Calculated properties

ordered Hf1.5Ti0.5N (Pm) by r²SCAN -> mean surface energy of the equilibrium shape 2.236 J/m², share of the equilibrium shape on its main form of face 27 %, flatness of the equilibrium shape 1.07, elongation of the equilibrium shape 1, sphericity of the equilibrium shape 0.94, formation energy of a 5 nm particle -1.094 eV per atom
Cs12Br13 (P2/m) by r²SCAN+rVV10 -> mean surface energy of the equilibrium shape 0.17 J/m², share of the equilibrium shape on its main form of face 50 %, flatness of the equilibrium shape 2.14, elongation of the equilibrium shape 1.04, sphericity of the equilibrium shape 0.82, formation energy of a 5 nm particle -1.898 eV per atom
LiSr2SiCl (P6_3/mmc) by r²SCAN+rVV10 -> mean surface energy of the equilibrium shape 0.57 J/m², share of the equilibrium shape on its main form of face 37 %, flatness of the equilibrium shape 1.55, elongation of the equilibrium shape 1, sphericity of the equilibrium shape 0.90, formation energy of a 5 nm particle -1.055 eV per atom
Hf12Ta2CdGa4C8Bi4 (P2/m) by r²SCAN+rVV10 -> mean surface energy of the equilibrium shape 0.47 J/m², share of the equilibrium shape on its main form of face 82 %, flatness of the equilibrium shape 8.04, elongation of the equilibrium shape 1.01, sphericity of the equilibrium shape 0.48
LaTaO4 (C2/c) by r²SCAN -> mean surface energy of the equilibrium shape 0.951 J/m², share of the equilibrium shape on its main form of face 29 %, flatness of the equilibrium shape 1.46, elongation of the equilibrium shape 1.06, sphericity of the equilibrium shape 0.91, formation energy of a 5 nm particle -3.409 eV per atom
PbNbF7 (Pa-3) by r²SCAN (remark: with most of the surface rearranged) -> mean surface energy of the equilibrium shape 0.29 J/m², flatness of the equilibrium shape 1, elongation of the equilibrium shape 1, sphericity of the equilibrium shape 0.94, formation energy of a 5 nm particle -3.130 eV per atom
CsHf4Ti2Si10Te2 (P-4m2) by r²SCAN+rVV10 -> mean surface energy of the equilibrium shape 0.60 J/m², share of the equilibrium shape on its main form of face 72 %, flatness of the equilibrium shape 5.2, elongation of the equilibrium shape 1, sphericity of the equilibrium shape 0.61, formation energy of a 5 nm particle -0.545 eV per atom